crystal; space group; case; functional; result
Ca2TaVO6; P-1; -; r2SCAN+U; energy separation to the next valence band of the same spin 0.03 eV
Hf3PbRb2O8; R3m, #160; -; r2SCAN; "hole effective mass mh* in the (001) plane 6.1 mₑ; effective mass of holes in the c direction 1.6 mₑ"
Cs2LiFeC6N6; Fm-3m, #225; -; r2SCAN shifted to the HSE06 gap; "photon energy at which the direct absorption coefficient reaches 10 μm⁻¹ 3.23 eV; optical absorption coefficient for vertical transitions at a wavelength of 589 nm 0.00 per μm; ideal solar cell efficiency η (thickness L = 0.5 μm, direct absorption) 1.3 %"
C8H4BrN2OTl; P21/c, #14; -; HSE06; "theoretical minimum direct energy gap 3.12 eV; theoretical fundamental gap including spin–orbit effects 3.00 eV; theoretical spin-orbit-corrected direct band-gap energy 3.10 eV"
MgCa4Sr; Pmma, #51; -; r2SCAN; formation energy 0.01 eV atom⁻¹
In4Au2Pr; Pnma, #62; -; r2SCAN; "unscreened plasma frequency 3.16 eV; RMS Fermi velocity 5.62 ×10⁵ m/s; product of electrical resistivity ρ and carrier mean free path λ 29.4 ×10⁻¹⁶ Ω m²; lowest free-carrier plasma energy 2.39 eV; Drude plasma energy (maximum over directions) 4.18 eV; figure of merit ρλ along the optimal transport axis 17.0 ×10⁻¹⁶ Ω m²"
B1 SrTe; -; temp. 600 K; r2SCAN+rVV10; "cubic force at classical thermal amplitudes (% of harmonic) 27; four-phonon percentage of the total scattering rate of heat-carrying phonons 25; percentage of lattice thermal conductivity from wave-like tunnelling 2"
CuUBa2O6; I4/m, #87; -; HISS; net spin moment 0.10 μ_B/atom